According to HSE, Mg4O5Zn in C2/m, #12 has a net magnetic moment of 0.00 μB per formula unit.